According to optB88-vdW, AgIn₃Sb₂Te₂ [P4̄m2, no. 115] has a volume of 36 Å³/atom.